First-principles data

When orthorhombic O2Zr [Pca21] is calculated with SevenNet-l3i5 (machine-learned potential), the unit-cell volume is 141.7 Å³ and the number of formula units Z is 4.
We ran r²SCAN on rhombohedral Ge3LaS3Sb3Se9 [R3c] and found that its unit-cell volume (hexagonal axes, Z = 6) is 3007 Å³ and its volume per atom is 26.38 Å³.
We ran PBE+D3(BJ) on monoclinic PtSe4Zr [P2/m] and found that its unit-cell volume is 133.1 Å³, its number of atoms in the cell is 6 and its volume per atom is 22.19 Å³.
When Ti3Cu [Pm-3n] is calculated with EAM (force field), the unit-cell volume (Z = 2) is 131.7 Å³.